Computed values

Q: What does r²SCAN give for intermetallic BaCa<sub>3</sub>Au<sub>4</sub> in P4/mmm, no. 123?
A: The reflectance (450 nm) is 35 %, the reflectance (550 nm) is 32 %, the reflectance (633 nm) is 52 % and the reflectance (650 nm) is 55 %.

Q: What does r²SCAN give for Ca<sub>2</sub>Pt<sub>3</sub>CuSi<sub>4</sub> (calcium platinum copper silicide) in P-4m2, no. 115?
A: The resistivity at 300 K (a) is 22 μΩ cm and the resistivity at 300 K (c) is 76 μΩ cm.

Q: What does r2SCAN+U give for TiV2O4 in Fd-3m (at 300 K)?
A: The cubic forces at classical thermal displacements percent of harmonic is 17, the four phonon percent of heat carrying phonons scattering is 6 and the tunnelling percent of conductivity is 2.

Q: What does r2SCAN+rVV10 and r2SCAN give for PtSnF<sub>6</sub> (platinum tin fluoride) in C2/m, no. 12?
A: The strongest infrared line is 536 cm-1, the strongest infrared line's intensity is 629 km/mol, the total infrared intensity is 1770 km/mol and the highest polar longitudinal frequency is 699 cm-1.

Q: What does HSE give for MgZn<sub>5</sub>Se<sub>4</sub>Te<sub>2</sub> in P31m, no. 157?
A: The lattice constant a is 7.204 Å, the lattice constant c is 6.825 Å, the density is 4.992 g/cm³ and the mean distance to the nearest neighbour is 2.509 Å.

Q: What does r2SCAN+rVV10 give for full-Heusler Na<sub>2</sub>TlSb?
A: The gap slope with pressure is 8.3 meV/GPa, the calculated gap slope with log volume is -0.24 eV, the calculated least direct gap slope with log volume is 0.52 eV and the hydrostatic bulk modulus is 29.3 GPa.

Task: estimate the r²SCAN result for a (021)-oriented surface of LiY<sub>2</sub>CuSe<sub>4</sub> (lithium yttrium copper selenide) in Pmc2<sub>1</sub>, no. 26 (remark: may be polar).
Answer: surface energy 0.46 J/m²

Experimentally, La2SiO5 (P21/c) has a refractive index of 1.855 (at 589 nm, middle principal value).
Q: What does r²SCAN give for X1-lanthanum oxyorthosilicate?
A: The electronic permittivity is 3.63, the ionic permittivity is 11.0, the refractive index is 1.91, the birefringence is 0.040, the reflectance below the gap is 0.097 and the electronic polarisability is 13.1 Å³ per formula unit.

Q: What does HSE03 give for intermetallic Ti<sub>4</sub>W<sub>5</sub> in P-3m1, no. 164 (under biaxial strain of +2% in the (10-10) plane)?
A: The calculated band gap is 0.00 eV.

Measurements on unstrained CdSe (sphalerite, F-43m) find a band gap of 1.7 eV (300 K, direct).
Q: What does HSE give for zinc-blende CdSe in F-43m (-2% biaxial strain in the (110) plane)?
A: The calculated band gap is 1.45 eV.

Q: What does HSE give for Pb at the Bi position in YTl<sub>2</sub>BiS<sub>4</sub> (yttrium thallium bismuth sulfide) in P2/m, no. 10 (1-in-4 replacement)?
A: The substitution energy is 0.72 eV.

Q: What does GGA-PBEsol give for GdPt<sub>2</sub>Si<sub>2</sub> (gadolinium platinum silicide) in P4/nmm, no. 129?
A: The net moment is 1.41 μB per atom.

Q: What does r2SCAN+rVV10 give for AuSn (10-10) [P6<sub>3</sub>/mmc]/Pt<sub>3</sub>Te<sub>4</sub> (0001) [R-3m]?
A: The work of separation is 0.71 J/m², the shortest distance across is 2.91 Å and the contact potential is -0.42 eV.

Task: estimate the r2SCAN+rVV10 result for PdTe<sub>2</sub> (0001) [P-3m1]/IrGe<sub>4</sub> (0001) [P3<sub>1</sub>21].
Answer: shortest distance across 2.57 Å

Task: estimate the r2SCAN with spin–orbit coupling result for holes in Mg2NF in I41/amd.
Answer: Seebeck coefficient at 900 K (doping 1e+18 per cm³) 805 μV/K, Seebeck coefficient at 900 K (doping 1e+19 per cm³) 607 μV/K, Seebeck coefficient at 900 K (doping 1e+20 per cm³) 408 μV/K and Seebeck coefficient at 900 K (doping 1e+21 per cm³) 210 μV/K

Q: What does r²SCAN give for CuSeO<sub>4</sub> (copper(II) selenate) in P2<sub>1</sub>/m, no. 11?
A: The isochoric specific heat at 298 K is 0.533 J/(g K).